Calculated properties

| Crystal | Space group | System | Method | Result |
|---|---|---|---|---|
| CsHI6 | P-1 | - | r2SCAN+rVV10 | first-neighbor distance r(H–I) 1.91 Å; nearest-neighbour I–I distance 2.84 Å; first-neighbor distance r(Cs–I) 3.85 Å |
| YbAlO3 | Pnma | at 600 K | r2SCAN meta-GGA | median mean free path Λ of thermal energy carriers 31 nm; κ-weighted median phonon speed 3.1 km/s; median lifetime of the phonons responsible for heat conduction 8.7 ps |
| NiAsO4 | I4_1md | - | r2SCAN+U | first-neighbor distance r(As–O) 1.78 Å; first-neighbor distance r(Ni–O) 1.87 Å |
| Zr2TiZn3(101) slab | P4/mmm | outermost layer Zn, subsurface Zr | r2SCAN meta-GGA | half the trace of the surface stress tensor (tensile positive) 2.3 N/m |
| Mg3CrPt12 | P4/mmm | - | r2SCAN meta-GGA | N(EF) including spin-orbit coupling 0.96 per eV per atom; cohesive energy including spin-orbit coupling 4.93 eV per atom |
| TlPbNpCl6 | P-31c | - | r2SCAN+rVV10 | magnetic moment 0.44 μ_B/atom |
| SrY2Mg3 | P4/mmm | - | r2SCAN meta-GGA | single-crystal elastic constant C11 47.1 GPa; single-crystal elastic constant C12 28.9 GPa; single-crystal elastic constant C13 26.2 GPa; single-crystal elastic constant C33 49.1 GPa; single-crystal elastic constant C44 31.0 GPa; single-crystal elastic constant C66 37.8 GPa |
| HfGeTe | P4/nmm | - | r2SCAN+rVV10 | absorptive part ε2 of the interband dielectric function averaged from 800 to 2500 nm 12 |
| ZnSe | R3m | holes | r2SCAN + spin-orbit coupling | thermoelectric power (TEP) at 600 K with doping of 1e+18 per cubic centimetre 592 μV/K; thermoelectric power (TEP) at 600 K with doping of 1e+19 per cubic centimetre 395 μV/K; thermoelectric power (TEP) at 600 K with doping of 1e+20 per cubic centimetre 209 μV/K; thermoelectric power (TEP) at 600 K with doping of 1e+21 per cubic centimetre 75 μV/K |
| Li2WF6 | P4_2/mnm | - | r2SCAN+U | average Bader charge of Li 0.92 e; average Bader charge of W 2.75 e; average Bader charge of F -0.77 e |
| InGa3TeSe3 | Cm | nanosheet, 2 layers | HISS | theoretical bandgap energy 2.02 eV |
| Ti7Ga2 | P-3m1 | - | r2SCAN meta-GGA | mean atomic volume 16.5 Å³/atom |
| Sr8ZnGa2 | C2/m | - | r2SCAN meta-GGA | resistivity × MFP, worst axis 98.3 ×10⁻¹⁶ Ω m²; transport spin polarization 42 % |
| beta-LiAsSe2 | - | - | r2SCAN meta-GGA | single-crystal elastic constant C44 11.2 GPa; single-crystal elastic constant C55 19.1 GPa; single-crystal elastic constant C66 12.6 GPa; single-crystal elastic constant C15 0.6 GPa; single-crystal elastic constant C25 0.8 GPa; single-crystal elastic constant C35 -8.0 GPa |
| Heusler ScNi2Al(100) slab | - | outermost layer a half-occupied layer of Ni, subsurface ScAl | r2SCAN meta-GGA | surface energy γ 2.16 J/m^2 |
| MgAgGa | Pmma | - | r2SCAN meta-GGA | Ga-site Vzz 6.42 ×10²¹ V/m²; EFG asymmetry parameter η at the Ga site 0.55; magnitude of the Ga quadrupole coupling constant 26.6 MHz; maximum gallium nuclear quadrupole resonance (NQR) frequency 13.9 MHz |